Formula & Symmetry & System & Method & Average surface stress (fxx + fyy)/2 (positive in tension) [N/m] \\
\hline
Ca2 Ir3 Mn1 & #166 & (10-11) surface plane, a half layer of Ir termination above Ca & DFT-r2SCAN & 1.9 \\